At the DFT (r2SCAN) level, BaMn2PN in Cmcm (remark: elastically unstable) shows an elastic stiffness C44 of -1.0 GPa, an elastic stiffness C55 of 64.2 GPa and an elastic stiffness C66 of -16.0 GPa.
At the DFT-LDA level, Zr2CrN in R-3m shows a net magnetic moment μ of 0.63 μ_B/atom.
According to r²SCAN+rVV10, Cs2LiScCl6 in R-3m has an elastic stiffness C11 of 43.6 GPa, an elastic stiffness C12 of 14.5 GPa, an elastic stiffness C13 of 12.7 GPa, an elastic stiffness C33 of 51.2 GPa, an elastic stiffness C44 of 12.4 GPa and an elastic stiffness C14 of 0.5 GPa.
According to PET-OMat-S (machine-learned potential), La10CuAu in I4/mmm has a softest optical mode frequency at q = 0 (negative if unstable) of 37.13 1/cm.